Formula	Space group	Case	Functional	Remark	Result	measured
Cu$_{2}$ZnSiTe$_{4}$(001)/AgAlSe$_{2}$(101) interface	-	-	r²SCAN+rVV10	-	work of separation 0.42 J/m²; shortest distance across 2.38 Å; interface dipole -0.51 eV	-
In2Si2O7	C2/m	O vacancy, site 2c at 0 0 0.5	DD-RSH-CAM	further charges may be stable	transition level above valence band (+2/0) 5.31 eV; transition level below conduction band (+2/0) 1.21 eV	-
MgSnP2	I-42d	-	r²SCAN+rVV10	-	bulk modulus 64 GPa	-
hexagonal Hf$_{3}$NbC$_{2}$N$_{2}$	P$\bar{6}$m2	with the lattice vectors of Hf$_{3}$ZrC$_{2}$N$_{2}$	DFT-LDA	-	computed band gap 0.0 eV	-
orthorhombic Rb$_{3}$Ag$_{2}$Cl$_{5}$	Immm	-	r²SCAN+rVV10	-	electron density of states mass 0.48 m_e; effective density of conduction states at 300 K 8.4e+18 per cm³; distance to the next conduction band 1.17 eV; hole mass 1.5 m_e; hole density of states mass 4.2 m_e; effective density of valence states at 300 K 2.2e+20 per cm³	-
tetragonal TaW$_{8}$	I4/mmm	-	r2SCAN meta-GGA	-	ratio of the second-greatest to the greatest of the three principal plasma energies 0.96; share of sunlight that a flat surface absorbs 38 %; plasmonic quality −ε1/ε2 at 1550 nm 1.15; reflectance at 1550 nm 83 %; contrast of the reflectance between polarisations at 1550 nm 1 points	-
trigonal ordered Mg$_{0.5}$Cd$_{0.5}$Se	P3m1	-	r²SCAN+rVV10 shifted to the HSE06 gap	-	refractive index at long wavelengths 2.50; electronic permittivity 6.25; refractive index at 589 nm 2.80; birefringence at long wavelengths 0.140; birefringence at 589 nm 0.188; onset of direct absorption at 1 per μm 2.05 eV	-
hexagonal La$_{3}$Rh$_{2}$Ga$_{3}$	P$\bar{6}$2m	-	r2SCAN meta-GGA	-	absorption of a small sphere in water (400 to 700 nm) 20 μm²/μm³; absorption of a small sphere in water (700 to 1350 nm) 5.1 μm²/μm³	-
tetragonal YMg$_{4}$Pd$_{5}$	P4/mmm	-	r2SCAN meta-GGA	-	bulk modulus 98 GPa	-
tetragonal TiNb$_{2}$Pt	P4$_{2}$/mmc	-	r2SCAN meta-GGA	metallic, and in good metals electrons carry most of the heat	electronic thermal conductivity by Wiedemann Franz at 300 K 17 W/(m K); bulk over shear modulus 2.05; longitudinal sound speed 5.64 km/s; transverse sound speed 3.06 km/s; mean sound speed 3.42 km/s; Debye temperature 397 K; minimum lattice thermal conductivity 1.0 W/(m K)	-
CaLa2Te4	P2/m	-	r²SCAN+rVV10	-	elastic constant (C46) 4.5 GPa	-
monoclinic CaCuCrTe$_{3}$	P2$_{1}$/m	-	r²SCAN+rVV10 shifted to the HSE06 gap	-	computed onset above band gap 0.43 eV; onset of direct absorption at 10 per μm 1.45 eV; direct absorption at 589 nm 30 per μm; efficiency of an ideal solar cell 0.5 μm thick by direct absorption 9.8 %	-
tetragonal CaZrIr$_{2}$Al	I$\bar{4}$m2	-	r2SCAN meta-GGA	-	interband ε2 (0.5 eV) 37; interband ε2 (0.75 eV) 31; interband ε2 (1 eV) 25; interband ε2 (1.25 eV) 22; interband ε2 (1.5 eV) 16; interband ε2 (2 eV) 18	-
HfRuSi	Pnma	(010) surface, 4.0 Å film	vdW-DF-cx	-	work function 4.5 eV	-
cubic HfPtCuGa	F$\bar{4}$3m	-	r2SCAN meta-GGA	-	mean Bader basin volume (Hf) 12.7 Å³; mean Bader basin volume (Pt) 22.2 Å³; mean Bader basin volume (Cu) 13.6 Å³; mean Bader basin volume (Ga) 13.8 Å³	-
MoVRuC	P-3m1	-	DFT (PBEsol)	-	lowest optical phonon at the zone centre (negative if imaginary) 61.56 cm⁻¹; resistivity from phonons at 300 K (in the basal plane) 33.66 μΩ cm; resistivity from phonons at 300 K (along c) 46.15 μΩ cm; electron-phonon coupling constant λ 0.629; electrons' mean free path at 300 K 2.733 nm	-
Rb2IrCl2F4	C2/m	-	r2SCAN meta-GGA	-	electrons per atom (filled shells, F 2p) 5.6; band centre from the valence band top (filled shells, F 2p) -4.33 eV	-
tetragonal NbRuNiAl	I$\bar{4}$m2	neutral aluminum monovacancy, 32-site supercell	r2SCAN meta-GGA	-	mean outward shift of the defect site's first shell of neighbours -0.050 Å; largest shift of a host atom 0.220 Å	-
C15 LaRu$_{2}$	Fd$\bar{3}$m	-	r²SCAN+rVV10	-	lattice constant a 7.648 Å	a = 7.704 Å (powder, 293 K, X-ray diffraction)
cubic Nb$_{3}$Cr$_{3}$N	Fd$\bar{3}$m	-	r2SCAN meta-GGA	-	largest atomic moment 1.08 μB; magnetisation 0.08 T; size of the spin polarisation at Fermi level 42 %	-
tetragonal W$_{4}$Rh$_{5}$Zn (101) surface	P4/mmm	5.4 Å thin film	HSEsol	doubtful: it includes the strain energy of another functional's geometry	surface energy 3.3 J/m2	-
NbB$_{2}$(11$\bar{2}$0)/HfSe$_{2}$(0001) interface	-	-	r²SCAN+rVV10	-	shortest distance across 2.81 Å; interface dipole -0.10 eV	-
tetragonal InGa$_{2}$P$_{3}$	I$\bar{4}$m2	(001) in-plane biaxial strain of -2.4%	GFN1-xTB (tight binding)	-	lowest optical phonon at the zone centre (negative if imaginary) 63.69 cm⁻¹	-
orthorhombic C$_{14}$H$_{12}$Ag$_{2}$N$_{8}$S$_{2}$	Aea2	hydrogen monovacancy, Wyckoff position 8b (0.06, 0.33, 0.52), chemical potentials fixed by the host's decomposition products	r²SCAN+rVV10 with HSE06 band edges	further charges may be stable	formation energy with Fermi level at valence band top (charge +1) -0.42 eV	-
tetragonal LaPd$_{2}$Au$_{4}$	I4/mmm	-	r2SCAN meta-GGA	-	quadrupole coupling size (Pd) 60.1 MHz; highest NQR line (Pd) 18.0 MHz	-
tetragonal CaHfNi$_{2}$	P4/mmm	-	r2SCAN meta-GGA	-	volume 18 Å³/atom	-
Sc2NiGa2	Amm2	-	r2SCAN meta-GGA	-	formation energy -0.6 eV/atom	-
hexagonal ScZn$_{2}$	P6$_{3}$/mmc	-	r2SCAN meta-GGA	metallic, and in good metals electrons carry most of the heat	electronic thermal conductivity by Wiedemann Franz at 300 K 15 W/(m K); bulk over shear modulus 1.55; longitudinal sound speed 5.38 km/s; transverse sound speed 3.17 km/s; mean sound speed 3.51 km/s; Debye temperature 411 K; minimum lattice thermal conductivity 1.0 W/(m K)	-
zinc-blende Ge$_{0.5}$Si$_{0.5}$	F$\bar{4}$3m	tungsten substituting for germanium	r²SCAN with HSE06 band edges	further charges may be stable	transition level above valence band (0/-1) 0.76 eV; transition level below conduction band (0/-1) 0.34 eV; transition level below conduction band (-1/-2) 0.05 eV	-
ScAl2N3	I-4m2	-	DFT (PBEsol)	-	computed smallest direct gap 2.384 eV	-
orthorhombic LiAlH$_{4}$	Pnc2	-	r2SCAN meta-GGA	-	net magnetic moment 0.0 μB/atom	-
monoclinic CuGe$_{2}$P$_{3}$	Cc	-	HSE06 hybrid DFT	-	net magnetic moment 0.0 μB/atom	-